| compound | symmetry | functional | result |
|---|---|---|---|
| rhombohedral N8Sn3Zr3 | R-3m, no. 166 | PET-OMat-S (machine-learned potential) | unit cell volume (hexagonal axes, Z = 3) 579.5 Å³ |
| trigonal AgCu2La3 | P-3m1, no. 164 | r2SCAN | unit cell volume 306.0 Å³; number of formula units Z 2 |